Computed values

crystal, space group, method, result
MoAg, P4/mmm, LDA, cell volume V (Z = 1) 30.75 Å³
Ta2CrRh, P4/mmm, r²SCAN, conventional cell volume 60.84 Å³; number of atoms in the cell 4
Rb2AgCoCl6, P-3m1, HSE06, unit-cell volume (Z = 1) 288.6 Å³
Pt2SiGe2, Cm, r²SCAN, volume of the conventional unit cell (Z = 4) 369.8 Å³; volume per atom 18.49 Å³
Ca2SnSiAs4, I-4, HSEsol, cell volume (16 atoms) 414.2 Å³
NaCaLaI6, P312, PET-OMat-S+D3(BJ) (machine-learned potential), volume of the conventional unit cell 366.4 Å³; number of atoms in the cell 9
YPtP, P-6m2, HSE06, unit cell volume (3 atoms) 56.52 Å³
r-boron nitride, R3m, rVV10, "unit-cell volume (hexagonal axes, 6 atoms) 54.09 Å³; volume per atom 9.016 Å³"